Computed values

HSE06 hybrid DFT run on ordered Cs₀.₅Rb₀.₅I [R3̄m, no. 166] finished: theoretical least direct gap = 4.84 eV
DFT-LDA run on As4 Mo1 Ta1 [P1, no. 1] finished: volume = 17 Å³ per atom
spin-polarised G0W0@r2SCAN run on elpasolite (NH₄)₂NaCrF₆, start: r²SCAN finished: margin from the conduction edge up to the lowest empty d level by G0W0 from r2SCAN = 0.00 eV
GGA-PBE run on As1 Fe2 Ti1 [I4/mmm, no. 139] finished: volume = 12 Å³ per atom